crystal, symmetry, theory, result
AuCdCuZn, F-43m, WC, conventional cell volume 244.6 Å³; number of formula units Z 4; volume per atom 15.29 Å³
NbTa2Mo3, "Amm2, no. 38", HSE, volume of the unit cell (12 atoms) 198.5 Å³
Ge3SSe2, "Immm, no. 71", PET-OMat-S (machine-learned potential), unit cell volume 262.7 Å³; number of atoms in the cell 12
CaAg6Sb2, "P4/mmm, no. 123", HSE, cell volume V (Z = 1) 197.7 Å³
ScCuTe2, "P-421m, no. 113", r²SCAN, volume of the unit cell (8 atoms) 201.4 Å³
C10H8N2O4, P21, r²SCAN+rVV10, unit cell volume (48 atoms) 445.0 Å³
NaCl-type tin selenide, -, GGA-PBE, unit cell volume (8 atoms) 225.2 Å³
Pb4SnTe5, "R-3m, no. 166", rev-vdW-DF2, cell volume (hexagonal axes) 1061 Å³; number of formula units Z 3; volume per atom 35.35 Å³